First-principles data

- Pt4Si (P4/nmm): PBEsol + SOC phonon energy below which half of the resistivity at 77 K lies 11 meV
- CuSi (Immm, #71): r2SCAN phonon energy below which half of the resistivity at 77 K lies 14 meV
- CuAuSn (I4/mmm): r2SCAN phonon energy below which half of the resistivity at 77 K lies 6.7 meV
- D03 TaW₃: r2SCAN phonon energy below which half of the resistivity at 77 K lies 20 meV